DFT results

- hexagonal BaPd3Sn2 in P6/mmm: DFT (r2SCAN) mean Bader charge (Ba) 1.31 e, mean Bader charge (Pd) -0.64 e, mean Bader charge (Sn) 0.30 e
- YAg2 in I4/mmm: DFT (r2SCAN) electron phonon coupling lambda 0.19, three lowest branches share of lambda 45 %, superconducting temperature 0.00 K, superconducting temperature anisotropic 0.00 K, Sommerfeld coefficient with phonon enhancement 3.2 mJ/(K² mol of formula units), states of both spins at Fermi level 0.39 per eV per atom
- triclinic V2Pd3Au2 in P-1: DFT (r2SCAN) sizes of spin moments (with spin-orbit coupling, V) 1.72 μB
- Ba2AgAuO4 in C2/m: hybrid DFT (HSE06) volume 17.9 Å³ per atom
- YCuAl11 in C2/m: DFT (r2SCAN) elastic constant (C11) 136 GPa, elastic constant (C12) 63.8 GPa, elastic constant (C13) 67.1 GPa, elastic constant (C22) 142 GPa, elastic constant (C23) 83.7 GPa, elastic constant (C33) 110 GPa
- triclinic NaFe2(SO3)2(OH)·H2O in P-1: hybrid DFT (HSE06) calculated least direct gap 3.80 eV
- LaTcO5 in Cmcm: r²SCAN with independent particles and HSE06's gap, where absorption reaches 1 per μm (remark: by direct transitions alone, 0.19 eV above the indirect gap) photon energy at which absorption reaches 1 per μm 3.15 eV
- tetragonal Ag3BiO3 in I4_1, Sn-for-Bi substitution, Wyckoff position 8b at (0.1, 0.78, 0.63): DD-RSH-CAM transition level above valence band (+1/-1) 1.88 eV, transition level below conduction band (+1/-1) 1.09 eV
- PtPdAgIn in Pmmm: DFT (r2SCAN) lowest optical phonon at the zone centre (negative if imaginary) 91.82 cm⁻¹, electron-phonon coupling constant λ 0.160, electrons' mean free path at 300 K 23.83 nm
- RuRhGaGe in F-43m: DFT (r2SCAN) electrons per atom (filled shells, Ga 4p) 2.0, band centre from the Fermi level (filled shells, Ga 4p) -5.13 eV, electrons per atom (filled shells, Ge 4s) 1.3, band centre from the Fermi level (filled shells, Ge 4s) -10.16 eV, electrons per atom (filled shells, Ge 4p) 2.5, band centre from the Fermi level (filled shells, Ge 4p) -5.33 eV
- rhombohedral Ni3Rh2 in R-3m: DFT (r2SCAN) absorption of a small sphere in water (400 to 700 nm) 9.8 μm²/μm³, absorption of a small sphere in water (700 to 1350 nm) 2.5 μm²/μm³
- monoclinic In2Ti2O7 in C2/m, (110) facet, terminated by O over O and In: DFT (r2SCAN) surface energy 1.12 J/m²
- tetragonal Ru2TiSn in P4/mmm: DFT (r2SCAN) electrons per atom (filled shells, Sn 5p) 2.7, band centre from the Fermi level (filled shells, Sn 5p) -4.66 eV
- K2ScTlI6 in R3, Te substituting for I (site 2 of 2), 1 in 24: hybrid DFT (HSE06) calculated widest gap near the Fermi level 1.505 eV, calculated gap between filled and empty levels 1.402 eV, net spin moment of the cell 1 μB, largest spin moment on one atom 0.535 μB
- monoclinic TlHfSe2F in P2_1/m: r²SCAN+rVV10 shifted to the HSE06 gap refractive index at 589 nm (perpendicular to the bc plane) 2.54, refractive index at 589 nm (along c) 3.05, refractive index at 589 nm (along b) 3.54
- tetragonal Ru2CuAl3 in P4/mmm, (101) facet, 11.4 Å thick: DFT (PBEsol) work function 3.99 eV
- tetragonal Sc2HfCu in P4/mmm: PET-OMat-S (machine-learned potential) volume 20.2 Å³ per atom
- AlB2-type CrB2 in P6/mmm: DFT (r2SCAN) mean Bader charge (Cr) 1.14 e, mean Bader charge (B) -0.57 e
- trigonal Cd2Hg2STe3 in P3m1, under biaxial strain of -0.5% in the (0001) plane: DFT (r2SCAN) strain normal to the (0001) plane 0.392 %
- monoclinic SrPd9Ge3 in C2/m: DFT (r2SCAN) reflectance (450 nm) 52 %, reflectance (550 nm) 58 %, reflectance (633 nm) 61 %, reflectance (650 nm) 61 %
- tetragonal Hf3SiO8 in I-42m, O monovacancy, Wyckoff position 8i (0.2, 0.2, 0.42), at the chemical potential limit that most favours the defect: r²SCAN with HSE06 band edges formation energy with Fermi level in mid gap 0.06 eV
- ReNCl4 in I4: HSE06 with spin–orbit coupling undoped Seebeck coefficient (c, 900 K) 170 μV/K
- CeS2 in P21/c: DFT (r2SCAN) states at the Fermi level 0.029 per eV per atom
- monoclinic LaRuZn11 in C2/m: DFT (r2SCAN) resistivity times mean free path along worst axis 25.2 ×10⁻¹⁶ Ω m²
- YPdCuSn in F-43m: DFT (r2SCAN) states at Fermi level with spin-orbit coupling 0.32 per eV per atom
- orthorhombic Pd4Bi in Imma: DFT (r2SCAN) mean Bader basin volume (Pd) 16.5 Å³, mean Bader basin volume (Bi) 18.9 Å³
- tetragonal La2MnPt3As4 in P-4m2, ferromagnetic: DFT (PBEsol) net magnetic moment 0.37 μB per atom
- antifluorite Mg2Pb: AM05 isotropic shear modulus 24.8 GPa, isotropic Young's modulus 61.0 GPa, isotropic Poisson's ratio 0.230, elastic constant C11 65.2 GPa, elastic constant C12 23.9 GPa, elastic constant C13 23.9 GPa [measured: shear modulus 28.4 GPa (Voigt average from measured stiffnesses), Young's modulus 68.2 GPa, Poisson's ratio 0.21, C11 71.7 GPa, C12 22.1 GPa]
- tetragonal Cu2MnSiS4 in I-42m: DFT (r2SCAN) net magnetic moment 0.62 μB per atom
- InCl2Br in Cm: HSE06+D3 volume 29.6 Å³ per atom
- CaZr2TeO8 in Cmmm: MACE-MPA-0 (machine-learned potential) volume 13.3 Å³ per atom
- Zn2AuGaTe4 in I-42m: r²SCAN+rVV10 hole mass (in the ab plane) 0.48 m_e, hole mass (along c) 0.47 m_e